r2SCAN meta-GGA run on (211) A15 Ti3Hg surface in Pm-3n finished: surface energy σ = 1.9 J m-2
r2SCAN+rVV10 run on AgTe2Se in I4/mmm finished: average QTAIM atomic volume of Ag = 20.4 Å^3, average QTAIM atomic volume of Te = 28.2 Å^3, average QTAIM atomic volume of Se = 25.2 Å^3
r2SCAN meta-GGA run on Cs2RbCa2F7 in I4/mmm finished: energy offset between the first and second valence bands = 0.00 eV
r2SCAN meta-GGA run on Na2HfSeS2 in C2/m finished: 5d orbital population per Hf atom (occupied states) = 2.5, 4p orbital population per Se atom (occupied states) = 4.9, Se 4p-band center vs. VBM (occupied states) = -1.61 eV, 3p orbital population per S atom (occupied states) = 4.9, S 3p-band center vs. VBM (occupied states) = -2.11 eV
r2SCAN meta-GGA run on Y3IrPt2Zn3 in P-62m finished: calculated band gap = 0.0 eV
r2SCAN meta-GGA run on Ca2AgBiS4 in P2/m finished: hole conductivity effective mass (directional harmonic mean) = 0.587 m₀, modulus of rigidity (Hill average) = 30.51 GPa, polycrystalline Young's modulus (Hill) = 79.10 GPa, Poisson's ratio (Voigt–Reuss–Hill average) = 0.296, v_L (polycrystal) = 4.709 km s⁻¹
r2SCAN meta-GGA run on Al3O3N in R-3m finished: V_zz at the O nucleus = 3.64 ×10²¹ V/m², η of the EFG at O = 0.51, abs(C_Q) for O = 2.25 MHz, highest-frequency O NQR line = 0.646 MHz, V_zz at the N nucleus = 1.43 ×10²¹ V/m², η of the EFG at N = 0.00
r2SCAN+rVV10 run on (201) Ba3SiS5 surface in Pnma finished: surface energy σ = 0.6 J m-2